We ran r2SCAN+SOC on SrPd (space group Cmcm) (remark: The undoped crystal's own electrons and holes change the coefficient by 10 μV/K or more up to 10²¹ per cm³ at 300 K, up to 10²¹ at 600 K and up to 10²¹ at 900 K, and the second set's often at heavier doping and lower temperature too. Those values, of which some even have their sign reversed, hang on the overlap, and on giving electrons and holes the same relaxation time) and found that its a-axis Seebeck coefficient αa (undoped, T = 300 K) is -10 μV/K, its a-axis Seebeck coefficient αa (undoped, T = 600 K) is -23 μV/K, its a-axis Seebeck coefficient αa (undoped, T = 900 K) is -34 μV/K, its Sb (undoped, 300 K) is 7 μV/K, its Sb (undoped, 600 K) is -2 μV/K and its Sb (undoped, 900 K) is -12 μV/K. We ran HSE06+SOC on Cu2CdSnSe2S2 (space group C2) and found that its thermopower S (undoped, T = 600 K) is -464 μV/K and its thermopower S (undoped, T = 900 K) is -293 μV/K. We ran HSE06+SOC on SrZnHf2N4 (space group Cmcm) and found that its thermopower S (undoped, T = 900 K) is -446 μV/K. When CdInSbSe (space group R3m) is calculated with HSE06+SOC, the thermopower S (undoped, T = 300 K) is -108 μV/K, the thermopower S (undoped, T = 600 K) is -68 μV/K and the thermopower S (undoped, T = 900 K) is -60 μV/K. We ran r2SCAN+SOC on Ag2InAlO4 (space group P-3m1) (remark: The undoped crystal's own electrons and holes change the coefficient by 10 μV/K or more up to 10¹⁸ per cm³ at 900 K, and the second set's often at heavier doping and lower temperature too. Those values hang on the gap, and on giving electrons and holes the same relaxation time. r2SCAN usually makes a gap too narrow. HSE06 gives these bands a gap of 2.03 eV) and found that its thermopower S (undoped, T = 900 K) is -350 μV/K. When BeZnSn2As4 (space group I-42m) is calculated with r2SCAN+SOC (remark: The undoped crystal's own electrons and holes change the coefficient by 10 μV/K or more up to 10¹⁸ per cm³ at 600 K and up to 10¹⁹ at 900 K, and the second set's often at heavier doping and lower temperature too. Those values, of which some even have their sign reversed, hang on the gap, and on giving electrons and holes the same relaxation time. r2SCAN usually makes a gap too narrow. HSE06 gives these bands a gap of 0.73 eV), the thermopower S (undoped, T = 300 K) is -246 μV/K, the thermopower S (undoped, T = 600 K) is -203 μV/K and the thermopower S (undoped, T = 900 K) is -158 μV/K. We ran r2SCAN+SOC on CaYCuSeS2 (space group Cmcm) and found that its a-axis Seebeck coefficient αa (undoped, T = 900 K) is -316 μV/K, its Sb (undoped, 900 K) is -694 μV/K and its c-axis Seebeck coefficient αc (undoped, T = 900 K) is 93 μV/K. We ran r2SCAN+SOC on Nb2Ru3Si2 (space group R3m) (remark: The undoped crystal's own electrons and holes change the coefficient by 10 μV/K or more up to 10¹⁸ per cm³ at 300 K, up to 10²⁰ at 600 K and up to 10²⁰ at 900 K, and the second set's often at heavier doping and lower temperature too. Those values, of which some even have their sign reversed, hang on the gap, and on giving electrons and holes the same relaxation time. HSE06 gives these bands a gap of 0.65 eV) and found that its a-axis Seebeck coefficient αa (undoped, T = 300 K) is -65 μV/K, its a-axis Seebeck coefficient αa (undoped, T = 600 K) is -43 μV/K, its a-axis Seebeck coefficient αa (undoped, T = 900 K) is -41 μV/K, its c-axis Seebeck coefficient αc (undoped, T = 300 K) is -452 μV/K, its c-axis Seebeck coefficient αc (undoped, T = 600 K) is -246 μV/K and its c-axis Seebeck coefficient αc (undoped, T = 900 K) is -174 μV/K. We ran r2SCAN+SOC on Y6PdBr10 (space group P-1) (remark: The undoped crystal's own electrons and holes change the coefficient by 10 μV/K or more up to 10¹⁹ per cm³ at 600 K and up to 10²⁰ at 900 K, and the second set's often at heavier doping and lower temperature too. Those values, of which some even have their sign reversed, hang on the gap, and on giving electrons and holes the same relaxation time. r2SCAN usually makes a gap too narrow. HSE06 gives these bands a gap of 0.72 eV) and found that its thermopower S (undoped, T = 300 K) is -276 μV/K, its thermopower S (undoped, T = 600 K) is -233 μV/K and its thermopower S (undoped, T = 900 K) is -219 μV/K. We ran HSE06+SOC on In3GeO6 (space group Cmc2_1) and found that its thermopower S (undoped, T = 300 K) is -1 μV/K, its thermopower S (undoped, T = 600 K) is -2 μV/K and its thermopower S (undoped, T = 900 K) is -3 μV/K. When In3AsS3 (space group Cm) is calculated with r2SCAN+SOC (remark: The undoped crystal's own electrons and holes change the coefficient by 10 μV/K or more up to 10¹⁹ per cm³ at 900 K, and the second set's often at heavier doping and lower temperature too. Those values hang on the gap, and on giving electrons and holes the same relaxation time. r2SCAN usually makes a gap too narrow. HSE06 gives these bands a gap of 1.25 eV), the S (undoped, highest-σ direction, 600 K) is -188 μV/K, the S (undoped, highest-σ direction, 900 K) is -112 μV/K, the thermopower S at 600 K (undoped, direction of second-highest electrical conductivity) is -662 μV/K, the thermopower S at 900 K (undoped, direction of second-highest electrical conductivity) is -464 μV/K, the thermoelectric power of the undoped crystal along its least conducting principal axis at 600 K is -604 μV/K and the thermoelectric power of the undoped crystal along its least conducting principal axis at 900 K is -427 μV/K. We ran r2SCAN+SOC on BaSnS3 (space group Pnma) (remark: The undoped crystal's own electrons and holes change the coefficient by 10 μV/K or more up to 10¹⁸ per cm³ at 900 K, and the second set's often at heavier doping and lower temperature too. Those values hang on the gap, and on giving electrons and holes the same relaxation time. r2SCAN usually makes a gap too narrow) and found that its a-axis Seebeck coefficient αa (undoped, T = 600 K) is 576 μV/K, its a-axis Seebeck coefficient αa (undoped, T = 900 K) is 430 μV/K, its Sb (undoped, 600 K) is -622 μV/K, its Sb (undoped, 900 K) is -459 μV/K, its c-axis Seebeck coefficient αc (undoped, T = 600 K) is -858 μV/K and its c-axis Seebeck coefficient αc (undoped, T = 900 K) is -569 μV/K. When HgBeTe2 (space group Cm) is calculated with HSE06+SOC, the S (undoped, highest-σ direction, 900 K) is 219 μV/K, the thermopower S at 900 K (undoped, direction of second-highest electrical conductivity) is -545 μV/K and the thermoelectric power of the undoped crystal along its least conducting principal axis at 900 K is 88 μV/K. When Zn2SnGeP4 (space group I-4) is calculated with HSE06+SOC, the a-axis Seebeck coefficient αa (undoped, T = 900 K) is -93 μV/K and the c-axis Seebeck coefficient αc (undoped, T = 900 K) is -37 μV/K. We ran r2SCAN+SOC on GeP7 (space group P2_1/c) (remark: The undoped crystal's own electrons and holes change the coefficient by 10 μV/K or more up to 10¹⁹ per cm³ at 900 K, and the second set's often at heavier doping and lower temperature too. Those values hang on the gap, and on giving electrons and holes the same relaxation time. r2SCAN usually makes a gap too narrow. HSE06 gives these bands a gap of 1.12 eV) and found that its thermopower S (undoped, T = 600 K) is 100 μV/K and its thermopower S (undoped, T = 900 K) is 94 μV/K. When Bi2MgSe4 (space group R-3m) is calculated with HSE06+SOC, the thermopower S (undoped, T = 300 K) is -340 μV/K, the thermopower S (undoped, T = 600 K) is -194 μV/K and the thermopower S (undoped, T = 900 K) is -136 μV/K.